| crystal | space group | case | method | remark | result |
|---|---|---|---|---|---|
| Bi6O20P4Sr | P-1 | Bi-on-Sr antisite (Bi_{Sr}) | r2SCAN with HSE06 band edges | - | number of unpaired electrons (q = +1) 0.00; number of unpaired electrons (q = 0) 1; number of unpaired electrons (q = -1) 0.00 |
| Cd4SSe2Te | I-42m | missing Cd atom (V_{Cd}) | r2SCAN+rVV10 with HSE06 band edges | - | number of unpaired electrons (q = +2) 0.00; number of unpaired electrons (q = 0) 0.00; number of unpaired electrons (q = -1) 1; number of unpaired electrons (q = -2) 0.00 |
| Be2MgTe3 | Cc | Te-site I (I_{Te}), Wyckoff position 4a (0.36, 0.4, 0.1) | r2SCAN+rVV10 with HSE06 band edges | - | number of unpaired electrons (q = +1) 0.00; number of unpaired electrons (q = 0) 1; number of unpaired electrons (q = -1) 0.00 |
| HfSnO4 | Cmmm | Sn vacancy | r2SCAN with HSE06 band edges | - | number of unpaired electrons (q = +4) 0.00; number of unpaired electrons (q = +3) 1; number of unpaired electrons (q = +1) 1; number of unpaired electrons (q = 0) 0.00; number of unpaired electrons (q = -3) 1 |
| InMg2N4Sb | Pmn21 | Mg-site Fe (Fe_{Mg}) | r2SCAN with HSE06 band edges | further charges may be stable | number of unpaired electrons (q = +2) 4; number of unpaired electrons (q = +1) 5 |
| t-lanthanum vanadate | - | O interstitial (O_{i}) | r2SCAN with HSE06 band edges | - | number of unpaired electrons (q = +3) 1; number of unpaired electrons (q = +2) 0.00; number of unpaired electrons (q = +1) 1; number of unpaired electrons (q = 0) 0.00; number of unpaired electrons (q = -2) 0.00 |
| wurtzite CdS | P63mc | Co on Cd's site | r2SCAN+rVV10 with HSE06 band edges | - | number of unpaired electrons (q = +1) 4; number of unpaired electrons (q = 0) 3 |
| BiO9Sb3 | P21/m | Sb-site Si (Si_{Sb}), Wyckoff position 4f (0.47, 0.01, 0.7) | r2SCAN with HSE06 band edges | - | number of unpaired electrons (q = +2) 1; number of unpaired electrons (q = +1) 0.00; number of unpaired electrons (q = 0) 1; number of unpaired electrons (q = -1) 0.00 |